First-principles data

K2AgAuS2 (potassium silver gold sulfide) in Amm2 / HSE06 hybrid DFT / conventional cell volume 313.4 Å³ / number of atoms in the cell 12
Hg3(BO3)(PO4) in Pna21 / r2SCAN meta-GGA / unit cell volume 652.3 Å³ / number of formula units Z 4
Pt3Bi4Te2 (platinum bismuth telluride) in P31m / optB86b-vdW / cell volume V 238.9 Å³ / number of formula units Z 1
AgMgCdAlTe4 in I-4 / HSE06+D3 / conventional cell volume 494.6 Å³ / number of atoms in the cell 16